DFT results

With r2SCAN, we obtain for Fe4AlGe [C2/m] a site moments (Al) of -0.08 μB.
Calculations on K4VF6 [R-3c] with r2SCAN+U yield a volume of 17 Å³/atom.
With r2SCAN+U+rVV10, we obtain for CsRbFeI4 [P-1] a formation energy of -1.2 eV/atom.
With r2SCAN, we obtain for InGa3Al4As8 [R3m] a hole mass (harmonic mean over directions) of 0.284 m_e.
With r2SCAN+U, we obtain for Rb2V3F8 [C2/m] a magnetisation of 0.16 T.
Calculations on CrCo2Ni [R-3m] with r2SCAN yield a field gradient Vzz (Co) of 0.82 ×10²¹ V/m², a field gradient's asymmetry (Co) of 0.66, a quadrupole coupling size (Co) of 8.35 MHz, a highest NQR line (Co) of 1.71 MHz, a field gradient Vzz (Ni) of -2.85 ×10²¹ V/m² and a field gradient's asymmetry (Ni) of 0.16.
Calculations on mobile electrons in Nd2O2(CN2) [P-3m1] with r2SCAN+SOC yield a highest power factor over relaxation time (300 K) of 16 ×10¹⁰ W/(m K² s), a highest power factor over relaxation time (600 K) of 33 ×10¹⁰ W/(m K² s) and a highest power factor over relaxation time (900 K) of 45 ×10¹⁰ W/(m K² s).
With r2SCAN, we obtain for Sc5Si3 [I4/mcm] a states at the Fermi level of 0.89 per eV per atom.
Calculations on Sc3CrB7 [Cmcm] with r2SCAN yield a magnetic moment of 0.0 μB/atom.
Calculations on KAu(NO3)4 [P21/c] with r2SCAN yield an energy above hull of 0.0 meV/atom, a cohesive energy of 3.66 eV/atom, a density of 3.08 g/cm³ and a formation energy with spin-orbit coupling of -0.470 eV/atom. As measured, KAu(NO3)4 (P21/c) has a density of 2.97 g/cm³ (measured directly).
Calculations on InB3N4 [P-43m] with GFN1-xTB (tight binding) yield a volume of 8 Å³/atom.
Calculations on AlPSeS2 [C2/m] with PBEsol+D3 (remark: doubtful: it includes the strain energy of another functional's geometry) yield an energy of mixing from AlPSe3 and AlPS3 in the C2/m structure of 30.55 meV/atom.